DFT results

We ran r2SCAN+D3 on 1T-HfSe2 in P-3m1 and found that its volume of the conventional unit cell (3 atoms) is 75.66 Å³ and its volume per atom is 25.22 Å³.
When Gd2 O2 Se1 in P-3m1 is calculated with MACE-MPA-0 (machine-learned potential), the volume of the conventional unit cell (5 atoms) is 91.09 Å³.
When Al1 N3 P2 in P-3m1 is calculated with r2SCAN+D3(BJ), the volume of the conventional unit cell (Z = 2) is 144.0 Å³.
We ran rVV10 on Pt3TeS5 in Cm and found that its volume of the conventional unit cell is 372.4 Å³, its number of formula units Z is 2 and its volume per atom is 20.69 Å³.
When Fe3 Mn1 Ni1 Pt1 in P4mm is calculated with PBEsol (remark: doubtful), the volume of the conventional unit cell (Z = 1) is 69.61 Å³.
We ran r2SCAN+rVV10 on Lu2 Sn1 Te4 in Fd-3m and found that its volume of the conventional unit cell is 2030 Å³ and its number of atoms in the cell is 56.
When Si2O3BrCl in P1 is calculated with rev-vdW-DF2, the volume of the conventional unit cell (7 atoms) is 161.1 Å³.
When Ca1 I6 Rb1 Sb1 in P312 is calculated with HISS+SOC, the volume of the conventional unit cell (Z = 1) is 443.7 Å³.